- C14H16O2Pd [C2221]: r2SCAN+SOC spin splitting of the valence band 2 meV, SOC-induced conduction-band spin splitting 0.00 meV
- barytocalcite Ba0.5Ca0.5CO3, Ba-site vacancy (V_Ba): HSE06 hybrid DFT (remark: further charges may be stable) (0/2-) CTL above the VBM 1.07 eV, (0/2-) CTL below the CBM 5.65 eV
- SrYCuTe2S [Cmcm]: r2SCAN+rVV10 shifted to the HSE06 gap calculated absorption onset relative to the band gap 0.54 eV, direct absorption onset at α = 10 μm⁻¹ 2.92 eV, direct optical absorption coefficient α at λ = 589 nm 2.8 per μm, ideal solar cell efficiency for a 0.5 μm thick absorber with direct absorption only 16.2 %
- Ga2Al5As5P2 [R3m]: PET-OMat-S (machine-learned potential) shear modulus (VRH average) 41.01 GPa, Hill-averaged Young's modulus 102.7 GPa, C11 129.9 GPa, C12 41.70 GPa, C13 33.64 GPa, C33 141.9 GPa
- Mo2Co3Ag [P-6m2]: AM05 (remark: doubtful: it includes the strain energy of another functional's geometry) ΔEf 0.28 eV atom⁻¹
- Mg2HfPb [P4/mmm]: DFT (PBEsol) mean atomic volume 21.4 Å3/atom
- BaPtTeS6 [P-31m]: WC (remark: doubtful: it includes the strain energy of another functional's geometry) relative energy vs. P312 ordering 53.99 meV/atom
- YFe4Si2 [Pnnm]: r2SCAN+SOC spin contribution to the magnetization 1.07 T
- RbCdSbBr3Cl3 [P1]: DFT (PBEsol) polycrystalline shear wave velocity 1.116 km/s, θD from elastic constants 114.5 K
- Ti9O2N4 [P-3c1]: r2SCAN meta-GGA density of electronic states at εF 0.42 per eV per atom
- Rb5AuF8 [I-4]: r2SCAN meta-GGA average volume of rubidium atoms by Bader partitioning 25.5 Å^3, average volume of gold atoms by Bader partitioning 18.2 Å^3, average volume of fluorine atoms by Bader partitioning 16.5 Å^3
- Re(0001)/SnO2(101) interface: r2SCAN+rVV10 with HSE06 band edges (remark: the interface didn't stay intact) electron injection barrier -0.11 eV
- Hf3CN2 [P-3m1]: r2SCAN meta-GGA average volume of hafnium atoms by Bader partitioning 11.1 Å^3, average volume of carbon atoms by Bader partitioning 13.4 Å^3, average volume of nitrogen atoms by Bader partitioning 12.4 Å^3
- Ca2CdP2 [Cmc21]: r2SCAN meta-GGA cadmium 4d occupation number per atom 10, occupied Cd 4d band center relative to the valence band maximum -8.68 eV, phosphorus 3p occupation number per atom 4.9, occupied P 3p band center relative to the valence band maximum -1.79 eV
- tetragonal MoO2(101) deposited on cubic AlAs(110): r2SCAN+rVV10 (remark: this method failed a lab check: work of separation) separation work 1.12 J/m2
- TiAsTe(0 1 1) slab [Immm]: r2SCAN+rVV10 E_vac − EF 4.99 eV